First-principles data

r2SCAN+rVV10 gives KBi2CuS4 [Cmc21] an incompressibility of 38 GPa.
r²SCAN gives Ti3TaIn2C2 [P3m1, #156] a volume of 15 Å³ per atom.
r2SCAN+rVV10 gives K2NiF6 [Fm-3m] a density of 3.33 g/cm³ and a cohesive energy of the solid of 3.87 eV per atom.
PBE gives Sb2O2(SO4) [C2, #5] a volume of 18 Å³ per atom.
r2SCAN, Reuss's bound at 300 K predicts that Li2Tm2Zn15 [R-3m, #166] has a r2SCAN Reuss-averaged bulk modulus at 300 K of 79.8 GPa.
r2SCAN+rVV10 gives Bi3O2S2Cl [P4/nmm, #129] a largest principal effective mass of holes of 11.79 m₀, an energy separation to the next band at the valence band maximum of 0.12 eV, a minimum energy separation to the next conduction band for states near the CBM of 0.00 eV, a minimum energy spacing between the highest and second-highest valence bands near the band edge of 0.00 eV and a mean valence-band hole mass parallel to the layers of 0.13 m₀.
r²SCAN gives ZrPdSn [F-43m, #216] an a-axis length of 6.362 Å, a density of 8.162 g/cm³, a mean NN distance of 2.755 Å and a mean Zr–neighbor distance (4 nearest neighbors) of 2.755 Å. As measured, it has a = 6.321 Å (AgAsMg type, powder) and a density of 8.32 g/cm³ (AgAsMg type, powder, X-ray density).
r2SCAN+rVV10 gives Na3SbO4 [P2/c, #13] a lowest zone-center optical phonon frequency of 95 1/cm and a highest zone-centre vibrational frequency including the LO shift of 687 1/cm.